r2SCAN+U gives RaBaFeTeO6 (C2/m, No. 12) a site magnetic moment (max.) of 3.40 μ_B, a saturation magnetization of 0.00 T and an energy advantage of parallel spin alignment over the best alternative arrangement of -13 meV per magnetic atom.
HSE06 hybrid DFT gives Hg2SCN (Cm, No. 8) a computed energy gap of 1.28 eV.
DFT (PBE) predicts that CaPd2Ge2 (I4/mmm, No. 139) (lattice fixed to that of CaCo2Ge2) has an average nearest-neighbor distance ⟨dNN⟩ of 2.515 Å and an avg. NN distance at the Pd site (4 neighbors) of 2.440 Å.
WC predicts that InNbCS (R3m) has a computed energy gap of 0.54 eV.